{"formula": "monoclinic Ir2Y3Ge4", "sg": "C2/m", "xc": "r2SCAN", "ΔHf [eV/atom]": -0.91}
{"formula": "HfZnGa", "sg": "P-6m2", "xc": "PBEsol", "ΔHf [eV/atom]": -0.42}
{"formula": "hexagonal Al3Zr5C", "sg": "P63/mcm", "xc": "r2SCAN", "ΔHf [eV/atom]": -0.57}
{"formula": "HfZrC", "sg": "Imma", "xc": "r2SCAN", "ΔHf [eV/atom]": -0.75}